Simulation summary

intermetallic Nb5VRhNi in Pmm2, No. 25; DFT (r2SCAN); formation enthalpy: -0.18 eV/atom
Sc8P3NS4 in R-3m; DFT (r2SCAN); formation enthalpy: -1.94 eV/atom
V7Zn in I4/mmm; PET-OMat-S (machine-learned potential); formation enthalpy: 0.03 eV/atom
copper nickel oxide Cu2NiO3 in Pmmn, No. 59; r²SCAN+U; formation enthalpy: -0.93 eV/atom
KPS in P21/m, No. 11; WC (remark: doubtful: it includes the strain energy of another functional's geometry); formation enthalpy: -0.65 eV/atom
nickel gallium germanide Ni2GaGe3 in C2221, No. 20; DFT (r2SCAN); formation enthalpy: -0.18 eV/atom
intermetallic Ti3Pt5 in Fmmm, No. 69; DFT (r2SCAN); formation enthalpy: -0.95 eV/atom
(NH4)2S2O8 in P21/c, No. 14; r²SCAN+rVV10; formation enthalpy: -0.93 eV/atom; vs measured: formation enthalpy = -392.5 kcal/mol (298 K)
La2WO6 in Pmn21; DFT (r2SCAN); formation enthalpy: -3.27 eV/atom; vs measured: La2WO6 (phase not stated): formation enthalpy = -2807 kJ/mol
barium protactinium plutonium arsenide Ba3Pa2PuAs6 in C2/m, No. 12; r²SCAN+rVV10; formation enthalpy: -1.37 eV/atom
LiSr2Mg2AlN4 in P1, No. 1; DFT (r2SCAN); formation enthalpy: -0.97 eV/atom
zinc manganese telluride ZnMn3Te4 in P-3m1, No. 164; r²SCAN+rVV10; formation enthalpy: -0.51 eV/atom
Cs2Li4BiSb in Pmm2; MACE-MPA-0 (machine-learned potential); formation enthalpy: -0.53 eV/atom
Ga4TiO8 in C2/m; DFT (r2SCAN); formation enthalpy: -2.37 eV/atom
TlNpO(PO4) in C2/c, No. 15; r²SCAN+U; formation enthalpy: -2.66 eV/atom
intermetallic Pd3Pt7Cu2 in P2/m, No. 10; DFT (r2SCAN); formation enthalpy: -0.01 eV/atom
intermetallic Dy2Ni2Hg in Cmmm, No. 65; DFT (r2SCAN); formation enthalpy: -0.52 eV/atom
intermetallic Co2ZnIn in Pmmm, No. 47; DFT (r2SCAN); formation enthalpy: 0.14 eV/atom
C15H15N5O4 in P-1; r²SCAN+rVV10; formation enthalpy: -0.06 eV/atom
Ra2AmTaO6 in I4/m; DFT (r2SCAN); formation enthalpy: -3.20 eV/atom
intermetallic Cs2PdBi2 in Cmce, No. 64; optB86b-vdW; formation enthalpy: -0.36 eV/atom
barium aluminum bismuth oxide Ba2AlBiO6 in Fm-3m, No. 225; SOGGA; formation enthalpy: -2.31 eV/atom
C15 ScAl2 in Fd-3m, No. 227; r²SCAN+D4; formation enthalpy: -0.53 eV/atom; vs measured: formation enthalpy = -0.4892 eV/atom (reaction calorimetry)
silver copper fluoride AgCu2F5 in P21/m, No. 11; r²SCAN+U; formation enthalpy: -1.67 eV/atom